DFT results

compound, symmetry, system, method, isomeric shift of ruthenium referred to Ru metal [mm/s], e²qQ for Ru [mm/s], V_zz at the Ru nucleus [×10²¹ V/m²], Ru-site field-gradient asymmetry parameter
DyRu2Zn20, Fd-3m, 99Ru Mössbauer parameters, r²SCAN, -0.44, -0.66, -8.49, 0.00